Calculated properties

Calculations on CuCrSnSe4 (Imma) with r²SCAN yield a compression modulus of 72 GPa.
Calculations on MnFe3 (Fm-3m) with r²SCAN yield a magnetization M of 2.92 μ_B/atom.
Calculations on Zr2S (P6_3/mmc) (-1.5% [0001] uniaxial strain) with HSEsol yield a mean density of states in a window of roughly ±0.2 eV centred on EF of 0.292 states/eV per atom, a strain energy per atom of 3.420 meV atom⁻¹ and a uniaxial stress σ (positive in tension) of -3.707 GPa.
With r²SCAN, we obtain for Hf6MoIr5 (Cmmm) a C_abs/V of a small sphere in water (400–700 nm) of 12 μm²/μm³ and a C_abs/V of a small sphere in water (700–1350 nm) of 6.8 μm²/μm³.
With r²SCAN+rVV10 shifted to the HSE06 gap, we obtain for TlCdBr2F (P2_1/m) a direct absorption onset at α = 1 μm⁻¹ of 4.26 eV, a calculated onset energy in excess of the band gap Eg of 0.04 eV, a direct absorption onset at α = 10 μm⁻¹ of 4.67 eV, a 589 nm absorption coefficient due to k-conserving transitions of 0.00 per μm and an ideal solar cell efficiency for a 0.5 μm thick absorber with direct absorption only of 0.0 %.
With r²SCAN+rVV10, we obtain for the (103) surface plane of chalcopyrite CdSnP2 (I-42d) (terminated by half a layer of P over Sn, P and Cd) a mean in-plane tensile surface stress of 1.0 N/m.
With PBEsol+U, we obtain for Ni2ScSbO6 (R3) an elastic constant C11 of 302 GPa, an elastic constant C12 of 139 GPa, an elastic constant C13 of 127 GPa, an elastic constant C33 of 271 GPa, an elastic constant C44 of 96.4 GPa and an elastic constant C14 of -5.0 GPa.
With r²SCAN, we obtain for L12 MnNi3 (Pm-3m) (under biaxial strain of -0.8% in the (001) plane) a mean density of states in a window of roughly ±0.2 eV centred on EF of 0.481 states/eV per atom, a Fermi velocity averaged over the Fermi surface of 4.680 10⁵ m/s, a spin polarisation near the Fermi level of -23.44 %, a maximum atom-resolved spin moment of 3.605 Bohr magnetons, a strain energy per atom of 1.195 meV atom⁻¹ and a half-trace of the in-plane stress tensor (compression negative) of -2.189 GPa. In the lab, unstrained MnNi3 (Pm-3m) shows an ordered moment of 3.15 μB (for Mn, atomically ordered alloy, approximate value).
With r²SCAN, we obtain for GdAuSn (P6_3mc) a 5d-projected electron count per Gd site in the occupied bands of 2.2, a normalized first moment of the occupied Gd 5d projected density of states about EF of -2.99 eV, a 4f-projected electron count per Gd site in the occupied bands of 7.1, a normalized first moment of the occupied Gd 4f projected density of states about EF of -6.07 eV, a 5d-projected electron count per Au site in the occupied bands of 9.6 and a normalized first moment of the occupied Au 5d projected density of states about EF of -5.43 eV.
Calculations on Fm-3m Rh2P(100) on F-43m GaSb(100) with r²SCAN+rVV10 (remark: this method failed a lab check: work of separation) yield an ideal work of separation of 3.21 J/m^2.
With r²SCAN + SOC, we obtain for electrons in the conduction band of InSbTe3 (R3m) (remark: The undoped crystal's own electrons and holes change the coefficient by 10 μV/K or more up to 10¹⁹ per cm³ at 300 K, up to 10²⁰ at 600 K and up to 10²⁰ at 900 K, and the second set's often at heavier doping and lower temperature too. Those values hang on the overlap, and on giving electrons and holes the same relaxation time. r2SCAN can close a real gap. HSE06 gives these bands a gap of 0.12 eV) a Seebeck coefficient at 900 K and a carrier concentration of 1e+18 cm⁻³ of -71 μV K⁻¹, a Seebeck coefficient at 900 K and a carrier concentration of 1e+19 cm⁻³ of -80 μV K⁻¹, a Seebeck coefficient at 900 K and a carrier concentration of 1e+20 cm⁻³ of -144 μV K⁻¹ and a Seebeck coefficient at 900 K and a carrier concentration of 1e+21 cm⁻³ of -108 μV K⁻¹.
With r²SCAN+rVV10, we obtain for an orthorhombic Sb2Se3 (100)/tetragonal InGaAs2 (100) [zincblende (110)] stack an ideal work of separation of 0.351 J/m^2, a shortest distance across the interface of 2.82 Å and an interface dipole of -0.419 eV.
Calculations on an O vacancy in ZnMo2O7 (P2_1) (Wyckoff site 2a, (x, y, z) = (0.25, 0.79, 0.41), atomic chemical potentials minimizing the defect formation energy) with r²SCAN with HSE06 band edges (remark: From another starting structure this defect rearranged the whole cell, so a lower form exists, its energies are upper limits, and its levels may be wrong) yield a ΔHf (EF = E_VBM + Eg/2) of 1.38 eV.
Calculations on HfZrTiNi3PdAs4 (Pm) with r²SCAN yield a formation energy of -0.80 eV/atom.
Calculations on Cr substituting for Mn in MnTe2 (Cmcm) (1 in 8) with MACE-MPA-0 (machine-learned potential) (remark: doubtful: it includes the strain energy of another functional's geometry) yield a substitution energy E_sub of 0.22 eV.
Calculations on ZnInAlS4 (I-4) with r²SCAN yield an energy above the convex hull of 9 meV atom⁻¹, a cohesive energy of 3.76 eV/atom and a calculated density of 3.55 g/cc.
Calculations on Zr3NiN (Cmcm) with r²SCAN yield a closest Zr–N contact distance of 2.27 Å and a closest Zr–Ni contact distance of 2.65 Å.
With HSE06, we obtain for KMgBO3 (P213) a calculated direct band gap of 6.38 eV and a calculated E_gap with SO coupling of 6.22 eV.
Calculations on Sr2Pt2In3 (C2/m) with r²SCAN yield a density of states at the Fermi level with spin-orbit coupling of 0.39 per eV per atom.
With r²SCAN, we obtain for Sc2WFe3 (P6_3/mmc) an elastic constant C11 of 202 GPa, an elastic constant C12 of 72.2 GPa, an elastic constant C13 of 90.6 GPa, an elastic constant C33 of 192 GPa and an elastic constant C44 of 38.8 GPa.
With r²SCAN, we obtain for Sc3Pt4Zn (P4/mmm) a density of states at the Fermi level with spin-orbit coupling of 0.38 per eV per atom and a cohesive energy per atom with spin-orbit coupling (SOC) of 5.39 eV/atom.
Calculations on TiMn2B4 (Immm) with r²SCAN yield a DOS at the Fermi level of 0.26 per eV per atom.
Calculations on SrCa5Se6 (C2/m) with optB86b-vdW yield a calculated bandgap of 2.03 eV.
With r²SCAN+rVV10, we obtain for As2Se2S (P-1) a conduction-band effective mass of 0.54 m_e.
Calculations on O3-NaCoO2 (R-3m) with r²SCAN yield a lattice constant a of 2.884 Å, a lattice constant c of 15.45 Å, a calculated density of 5.100 g/cc and an average nearest-neighbor distance ⟨dNN⟩ of 2.027 Å. Experimentally, NaCoO2 (R-3m) has a = 2.88, c = 15.58 Å (rhombohedral, ABCABC oxygen packing, powder).
With PET-MAD-S 1.6 (machine-learned potential), we obtain for Zr3Ti3Ge2As (P-62m) (under biaxial strain of -1% in the (0001) plane) a lowest ω_opt(Γ) (< 0 if imaginary) of 126.0 cm⁻¹.
Calculations on Hf3Pt2Si3 (Cmcm) with r²SCAN yield a Fermi-level DOS projected onto Hf 5d orbitals (per eV per Hf atom) of 0.58, a Fermi-level DOS projected onto Pt 5d orbitals (per eV per Pt atom) of 0.19 and a Fermi-level DOS projected onto Si 3p orbitals (per eV per Si atom) of 0.13.
With r²SCAN, we obtain for BaSrY2S5 (P2_1/m) a calculated direct band gap of 1.85 eV.
Calculations on AcGaN (R-3m) with r²SCAN yield a shear modulus of 43 GPa and an elastic modulus (E) of 111 GPa.
With HSE12s, we obtain for Sr6In2O (Fm-3m) (+0.5% uniaxial strain along [111]) a mean density of states in a window of roughly ±0.2 eV centred on EF of 1.046 states/eV per atom, a strain energy per atom of 0.140 meV atom⁻¹ and a uniaxial stress σ (positive in tension) of 0.271 GPa.
Calculations on YAgW2O8 (P1) with HSE06 yield a calculated direct band gap of 3.64 eV, a calculated E_gap with SO coupling of 3.41 eV and a calculated min. direct gap (incl. SOC) of 3.55 eV.
Calculations on free holes in BaCa6V4O17 (R-3m) with HSE06 + SOC (remark: The holes are so heavy that they may hop rather than move in bands, which the calculation assumes) yield a Seebeck coefficient at 900 K and a carrier concentration of 1e+18 cm⁻³ of 794 μV K⁻¹, a Seebeck coefficient at 900 K and a carrier concentration of 1e+19 cm⁻³ of 596 μV K⁻¹, a Seebeck coefficient at 900 K and a carrier concentration of 1e+20 cm⁻³ of 397 μV K⁻¹ and a Seebeck coefficient at 900 K and a carrier concentration of 1e+21 cm⁻³ of 192 μV K⁻¹.